Simulation summary

Q: What does r2SCAN and r2SCAN+rVV10 give for Cd$_2$HgSe$_2$S in Cmc2$_1$?
A: The maximum polar-mode LO frequency ω$_{LO}$ is 290 cm^-1.

Q: What does r2SCAN+U and HSE06 give for Ba2Fe2O5 in Imma?
A: The maximum polar-mode LO frequency ω$_{LO}$ is 810 cm^-1.

Task: estimate the r2SCAN+U and HSE06 result for Ni$_3$Mg$_5$O$_8$ in R$\bar{3}$m.
Answer: maximum polar-mode LO frequency ω$_{LO}$ 685 cm^-1

Q: What does r2SCAN give for RbCON$_4$H in P$\bar{1}$?
A: The maximum polar-mode LO frequency ω$_{LO}$ is 2960 cm^-1.

Q: What does r2SCAN+U and HSE06 give for CuAl2CrTi2S8 in Cm?
A: The maximum polar-mode LO frequency ω$_{LO}$ is 456 cm^-1.

Q: What does r2SCAN+U and HSE06 give for MoW$_2$AlO$_8$ in P2/c?
A: The maximum polar-mode LO frequency ω$_{LO}$ is 824 cm^-1.

Task: estimate the r2SCAN result for K2C2O4·H2O in C2/c.
Answer: maximum polar-mode LO frequency ω$_{LO}$ 3407 cm^-1

Task: estimate the r2SCAN result for Sn$_2$In$_2$O$_7$ in Fd$\bar{3}$m.
Answer: maximum polar-mode LO frequency ω$_{LO}$ 716 cm^-1

Task: estimate the r2SCAN result for Sn$_2$IF$_3$ in C222$_1$.
Answer: maximum polar-mode LO frequency ω$_{LO}$ 441 cm^-1

Q: What does r2SCAN give for β-Hf$_2$O$_9$P$_2$?
A: The maximum polar-mode LO frequency ω$_{LO}$ is 1302 cm^-1.

Task: estimate the r2SCAN and r2SCAN+rVV10 result for Al2BiSb in I-42d.
Answer: maximum polar-mode LO frequency ω$_{LO}$ 322 cm^-1

Q: What does r2SCAN give for AgYBaO$_3$ in P2$_1$/m?
A: The maximum polar-mode LO frequency ω$_{LO}$ is 615 cm^-1.